Simulation summary

formula	space group	system	functional	mean lattice thermal conductivity at 300 K by the Boltzmann equation in PBEsol [W/(m K)]	lattice thermal conductivity in its worst direction at 300 K by the Boltzmann equation in PBEsol [W/(m K)]	ratio of the best direction's lattice thermal conductivity to the worst's at 300 K by the Boltzmann equation in PBEsol	mean width of the phonons, as a share of their frequency, at 300 K by the Boltzmann equation in PBEsol [%]	share of the lattice thermal conductivity that is tunnelling between modes at 300 K by the Boltzmann equation in PBEsol [%]
LaCd2ZnP3	Cmcm, no. 63	temperature: 300	Boltzmann equation in PBEsol	4.66	1.50	4.33	2.42	2.77